DFT-r2SCAN predicts that Au2InSn2 intermetallic (P2_1/m, no. 11) has a cell volume V (10 atoms) of 236.2 Å³ and a volume per atom of 23.62 Å³.
DFT-r2SCAN predicts that TiNb12Al3 intermetallic (Pmmm, no. 47) has a unit cell volume (16 atoms) of 280.6 Å³.
r2SCAN+rVV10 predicts that Ba2 Cl4 I2 Zn1 (I4/mmm, no. 139) has a unit cell volume (Z = 2) of 549.9 Å³ and a volume per atom of 30.55 Å³.
r2SCAN+D4 gives Mg4CuZn (I422) a unit cell volume (Z = 2) of 220.4 Å³.
DFT-r2SCAN predicts that K3TaO4 (Pmn21) has a unit cell volume of 345.4 Å³ and a number of atoms in the cell of 16.
DFT-r2SCAN predicts that ordered YIn0.5Ga0.5CO (P3m1, no. 156) has a unit-cell volume of 117.6 Å³, a number of atoms in the cell of 8 and a volume per atom of 14.69 Å³.
DFT-PBEsol predicts that Mg2 S1 Te1 (Cm, no. 8) has a unit-cell volume of 438.2 Å³ and a number of formula units Z of 4.
HSEsol gives C1 In2 S1 (I-42d, no. 122) a cell volume of 321.5 Å³, a number of formula units Z of 4 and a volume per atom of 20.09 Å³.
DFT-r2SCAN predicts that Mg3GeN (Pm-3m) has a volume of the conventional unit cell (Z = 1) of 76.10 Å³.
r2SCAN+U+rVV10 gives low-temperature V3O5 a cell volume V of 327.4 Å³ and a number of atoms in the cell of 32.
PET-OMat-S (machine-learned potential) gives C1 Mo1 N1 Ta1 (P31m, no. 157) a cell volume V (Z = 3) of 136.4 Å³ and a volume per atom of 11.37 Å³.
BLYP gives Ti2TaGe3 (P2/c) a unit cell volume (Z = 2) of 218.1 Å³ and a volume per atom of 18.18 Å³.
PET-OMat-S (machine-learned potential) gives CoTiSn intermetallic (P6_3/mmc, no. 194) a volume of the unit cell (6 atoms) of 94.21 Å³ and a volume per atom of 15.70 Å³.
DFT-r2SCAN predicts that YPdPtIn intermetallic (P-3m1, no. 164) has a unit cell volume (8 atoms) of 161.8 Å³.
DFT-PBE predicts that titanium manganese iridium carbide (TiMn2Ir5C2) (P4/mbm, no. 127) has a cell volume (20 atoms) of 264.8 Å³.
PET-OMat-S (machine-learned potential) predicts that Ni3Ag3Sn2 intermetallic (Pmm2, no. 25) has a unit cell volume of 128.8 Å³ and a number of formula units Z of 1.
PBE+D3(BJ) gives wurtzite AlSb a volume of the unit cell (4 atoms) of 116.2 Å³.
MS2 predicts that CuAu-type NbIr has a volume of the conventional unit cell (Z = 1) of 31.13 Å³ and a volume per atom of 15.57 Å³.
MACE-MPA-0 (machine-learned potential) predicts that zinc-blende HgS has a unit cell volume (8 atoms) of 217.1 Å³.
r2SCAN+U gives Ca2CuOsO6 (P-1) a volume of the conventional unit cell of 231.2 Å³, a number of formula units Z of 2 and a volume per atom of 11.56 Å³.
r2SCAN+rVV10 predicts that C28H22Br4O4 (P-1) has a unit-cell volume (Z = 1) of 591.6 Å³.
HISS predicts that Ga2 In1 Mg3 Pd2 Ru1 (Amm2, no. 38) has a volume of the conventional unit cell (Z = 2) of 304.2 Å³.
r2SCAN+U predicts that gold vanadium oxide (Au5VO4) (I-4m2, no. 119) has a unit cell volume (Z = 2) of 308.2 Å³.
HSEsol predicts that Fe2RuGa3 (P4/mmm) (remark: doubtful: it relaxed to a cell whose proportions differ from the given one's by over 8%) has a volume of the conventional unit cell (Z = 1) of 78.81 Å³.
DFT-PBEsol predicts that O1 S1 Se2 Si2 (C2, no. 5) has a volume of the unit cell (Z = 2) of 263.2 Å³.
DFT-r2SCAN gives HfTa2AlC2 (P63/mmc) a unit cell volume (12 atoms) of 164.4 Å³.
AM05 gives Au2BiSn intermetallic (P-6m2, no. 187) a cell volume of 95.91 Å³, a number of atoms in the cell of 4 and a volume per atom of 23.98 Å³.
DFT-PBEsol predicts that Cs2 Po5 (C2/m, no. 12) has a volume of the unit cell of 616.2 Å³, a number of atoms in the cell of 14 and a volume per atom of 44.01 Å³.
rev-vdW-DF2 predicts that ordered Hf0.25Zr0.25Ti0.5SSe (C2/m, no. 12) has a unit cell volume (24 atoms) of 520.6 Å³ and a volume per atom of 21.69 Å³.
DFT-r2SCAN gives spinel CdAl2S4 (Fd-3m) a conventional cell volume of 1093 Å³, a number of formula units Z of 8 and a volume per atom of 19.51 Å³.
SevenNet-l3i5 (machine-learned potential) predicts that ZrGeO4 (I41/a) has a volume of the unit cell (24 atoms) of 260.3 Å³.
DFT-r2SCAN gives FeSn2Ge (P-3m1) a unit cell volume of 1859 Å³, a number of atoms in the cell of 72 and a volume per atom of 25.82 Å³.